Sb vacancy in GeSb2Se4 [R-3m] was studied in r²SCAN+rVV10 with HSE06 band edges (remark: Its formation energy is below zero at every Fermi level, so either the crystal takes up this defect in bulk, or a competing phase that would limit it isn't listed), where its (1-/0) acceptor level above the valence band equals 0.00 eV, its (1-/0) acceptor level below the conduction band equals 0.41 eV, its (2-/1-) double acceptor level above the valence band equals 0.00 eV, its (2-/1-) double acceptor level below the conduction band equals 0.41 eV, its (3-/2-) triple acceptor level above the valence band equals 0.01 eV and its (3-/2-) triple acceptor level below the conduction band equals 0.40 eV.
Sr on Ag's site in AgCd2InSe4 [I-42m] was studied in DFT-HSE06, where its (0/1+) donor level above the valence band equals 1.18 eV and its (0/1+) donor level below the conduction band equals 0.01 eV.